Ag2GaBi (R-3m) / r2SCAN meta-GGA / electric field gradient V_zz at Ag: 3.04 ×10²¹ V/m² / electric field gradient asymmetry η at the silver nucleus: 0.00 / electric field gradient V_zz at Ga: 11.8 ×10²¹ V/m² / electric field gradient asymmetry η at the gallium nucleus: 0.00 / magnitude of the Ga quadrupole coupling constant: 48.6 MHz / highest Ga NQR frequency: 24.3 MHz
Cu2GeO3 (Cc) / r2SCAN meta-GGA / electric field gradient V_zz at Ge: -8.31 ×10²¹ V/m² / electric field gradient asymmetry η at the germanium nucleus: 0.69 / magnitude of the Ge quadrupole coupling constant: 39.4 MHz / highest Ge NQR frequency: 6.30 MHz
Pd2SnTe3 (P-3m1) / r²SCAN+rVV10 / electric field gradient V_zz at Sn: -1.43 ×10²¹ V/m² / electric field gradient asymmetry η at the tin nucleus: 0.00 / electric field gradient V_zz at Te: -7.03 ×10²¹ V/m² / electric field gradient asymmetry η at the tellurium nucleus: 0.13
Ru4Al3Si (P4/mmm) / r2SCAN meta-GGA / electric field gradient V_zz at Si: -0.64 ×10²¹ V/m² / electric field gradient asymmetry η at the silicon nucleus: 0.00
Sr2RhIrSn4 (Amm2) / r2SCAN meta-GGA / electric field gradient V_zz at Rh: -3.36 ×10²¹ V/m²
SrPt2B2C (I4/mmm) / r2SCAN meta-GGA / electric field gradient V_zz at Sr: 3.99 ×10²¹ V/m² / electric field gradient asymmetry η at the strontium nucleus: 0.00 / magnitude of the Sr quadrupole coupling constant: 29.4 MHz / highest Sr NQR frequency: 4.90 MHz / electric field gradient asymmetry η at the boron nucleus: 0.00
Gd3SiI3 (I4132) / r²SCAN+rVV10 / electric field gradient V_zz at Gd: 8.79 ×10²¹ V/m² / electric field gradient asymmetry η at the gadolinium nucleus: 0.71 / magnitude of the Gd quadrupole coupling constant: 270 MHz / highest Gd NQR frequency: 146 MHz / electric field gradient V_zz at Si: 0.39 ×10²¹ V/m² / electric field gradient asymmetry η at the silicon nucleus: 0.26
Ba3TaNb4O15 (P4/mbm) / r2SCAN meta-GGA / electric field gradient V_zz at Ta: -9.70 ×10²¹ V/m² / electric field gradient asymmetry η at the tantalum nucleus: 0.92 / magnitude of the Ta quadrupole coupling constant: 743 MHz / highest Ta NQR frequency: 145 MHz / electric field gradient V_zz at Nb: 5.82 ×10²¹ V/m² / electric field gradient asymmetry η at the niobium nucleus: 0.44
Zn2FeV3O8 (R-3m) / r²SCAN+U / electric field gradient V_zz at Zn: 1.21 ×10²¹ V/m² / electric field gradient asymmetry η at the zinc nucleus: 0.00 / magnitude of the Zn quadrupole coupling constant: 3.56 MHz / highest Zn NQR frequency: 1.07 MHz / electric field gradient V_zz at Fe: 0.036 ×10²¹ V/m² / electric field gradient asymmetry η at the iron nucleus: 0.00
C3HO6Tb (Pnma) / r²SCAN+rVV10 / electric field gradient V_zz at H: 2.46 ×10²¹ V/m² / electric field gradient asymmetry η at the hydrogen nucleus: 0.05 / magnitude of the H quadrupole coupling constant: 0.170 MHz / highest H NQR frequency: 0.129 MHz
NaScCrCl6 (C2/c) / r²SCAN+U+rVV10 / electric field gradient V_zz at Na: -0.47 ×10²¹ V/m² / electric field gradient asymmetry η at the sodium nucleus: 0.05 / magnitude of the Na quadrupole coupling constant: 1.17 MHz / highest Na NQR frequency: 0.586 MHz / electric field gradient V_zz at Sc: 1.61 ×10²¹ V/m² / electric field gradient asymmetry η at the scandium nucleus: 0.15
SrFeCl4 (I4122) / r²SCAN+U+rVV10 / electric field gradient V_zz at Cl: 7.39 ×10²¹ V/m² / electric field gradient asymmetry η at the chlorine nucleus: 0.51 / magnitude of the Cl quadrupole coupling constant: 14.6 MHz / highest Cl NQR frequency: 7.60 MHz
Mg5CdS6 (C2/m) / r2SCAN meta-GGA / electric field gradient V_zz at Cd: 0.86 ×10²¹ V/m² / electric field gradient asymmetry η at the cadmium nucleus: 0.28
Sc5Mo (Cm) / r2SCAN meta-GGA / electric field gradient V_zz at Mo: 6.10 ×10²¹ V/m² / electric field gradient asymmetry η at the molybdenum nucleus: 0.43 / magnitude of the Mo quadrupole coupling constant: 3.25 MHz / highest Mo NQR frequency: 0.941 MHz
MnPd6As (P4/mmm) / r2SCAN meta-GGA / electric field gradient V_zz at Mn: 0.43 ×10²¹ V/m² / electric field gradient asymmetry η at the manganese nucleus: 0.00 / magnitude of the Mn quadrupole coupling constant: 3.42 MHz / highest Mn NQR frequency: 1.03 MHz / electric field gradient V_zz at As: 0.65 ×10²¹ V/m² / electric field gradient asymmetry η at the arsenic nucleus: 0.00
CuTeSeCl (P21/c) / r²SCAN+rVV10 / electric field gradient V_zz at Cu: 2.15 ×10²¹ V/m² / electric field gradient asymmetry η at the copper nucleus: 0.67 / magnitude of the Cu quadrupole coupling constant: 11.4 MHz / highest Cu NQR frequency: 6.14 MHz / electric field gradient V_zz at Te: -86.5 ×10²¹ V/m² / electric field gradient asymmetry η at the tellurium nucleus: 0.40
Sc3Pd (Pnma) / r2SCAN meta-GGA / electric field gradient V_zz at Pd: 6.92 ×10²¹ V/m² / electric field gradient asymmetry η at the palladium nucleus: 0.02 / magnitude of the Pd quadrupole coupling constant: 110 MHz / highest Pd NQR frequency: 33.1 MHz
K2MnCr2Te6 (C2/m) / r²SCAN+rVV10 / electric field gradient V_zz at K: -1.56 ×10²¹ V/m² / electric field gradient asymmetry η at the potassium nucleus: 0.00 / magnitude of the K quadrupole coupling constant: 2.28 MHz / highest K NQR frequency: 1.14 MHz / electric field gradient V_zz at Mn: 0.62 ×10²¹ V/m² / electric field gradient asymmetry η at the manganese nucleus: 0.38
CuPd5Se8 (F-43m) / r2SCAN meta-GGA / electric field gradient V_zz at Cu: 0.00 ×10²¹ V/m²
La2Zn7Ga (P-4m2) / r2SCAN meta-GGA / electric field gradient V_zz at La: 6.38 ×10²¹ V/m² / electric field gradient asymmetry η at the lanthanum nucleus: 0.38 / magnitude of the La quadrupole coupling constant: 31.8 MHz / highest La NQR frequency: 6.71 MHz / electric field gradient V_zz at Ga: -5.55 ×10²¹ V/m² / electric field gradient asymmetry η at the gallium nucleus: 0.00
SrLa3Co2Ti2O12 (C222) / r²SCAN+U / electric field gradient V_zz at Sr: 6.75 ×10²¹ V/m² / electric field gradient asymmetry η at the strontium nucleus: 0.25 / magnitude of the Sr quadrupole coupling constant: 49.8 MHz / highest Sr NQR frequency: 8.25 MHz / electric field gradient V_zz at Co: -11.3 ×10²¹ V/m² / electric field gradient asymmetry η at the cobalt nucleus: 0.91
Y8RhGa3 (P63mc) / r2SCAN meta-GGA / electric field gradient V_zz at Rh: 5.18 ×10²¹ V/m² / electric field gradient asymmetry η at the rhodium nucleus: 0.00 / electric field gradient V_zz at Ga: 3.77 ×10²¹ V/m² / electric field gradient asymmetry η at the gallium nucleus: 0.57 / magnitude of the Ga quadrupole coupling constant: 15.6 MHz / highest Ga NQR frequency: 8.20 MHz
ScTaGe (I4/mmm) / r2SCAN meta-GGA / electric field gradient V_zz at Sc: -2.62 ×10²¹ V/m² / electric field gradient asymmetry η at the scandium nucleus: 0.00 / magnitude of the Sc quadrupole coupling constant: 14.0 MHz / highest Sc NQR frequency: 2.99 MHz / electric field gradient V_zz at Ta: -9.61 ×10²¹ V/m² / electric field gradient asymmetry η at the tantalum nucleus: 0.70
Na2PbVCl6 (R3) / r²SCAN+U+rVV10 / electric field gradient V_zz at Pb: 1.82 ×10²¹ V/m² / electric field gradient asymmetry η at the lead nucleus: 0.00 / electric field gradient V_zz at V: -0.036 ×10²¹ V/m² / electric field gradient asymmetry η at the vanadium nucleus: 0.00 / magnitude of the V quadrupole coupling constant: 0.046 MHz / highest V NQR frequency: 0.010 MHz